First-principles data

Crystal & Space group & Functional & Result \\
\hline
CuAlW$_{2}$O$_{8}$ & #13 & r2SCAN shifted to the HSE06 gap & calculated onset energy in excess of the band gap E$_{g}$ 0.30 eV; absorption threshold for vertical transitions at α = 10 μm⁻¹ 2.07 eV; direct absorption coefficient at 589 nm 14 per μm; ideal solar cell efficiency for a 0.5 μm thick absorber with direct absorption only 19.3 % \\
Ag(001)/MgF$_{2}$(110) (rutile structure) & - & r2SCAN+rVV10 & interlayer distance at the interface 2.21 Å \\
Sc2Ti3TaN6 & C2/m & r2SCAN & reflectivity (450 nm) 15 %; reflectivity (550 nm) 71 %; reflectivity (633 nm) 82 %; reflectivity (650 nm) 83 % \\
TiRu$_{5}$Al$_{4}$ & #123 & r2SCAN & stiffness matrix element C$_{11}$ 366 GPa; stiffness matrix element C$_{12}$ 153 GPa; stiffness matrix element C$_{13}$ 151 GPa; stiffness matrix element C$_{33}$ 369 GPa; stiffness matrix element C$_{44}$ 113 GPa; stiffness matrix element C$_{66}$ 125 GPa \\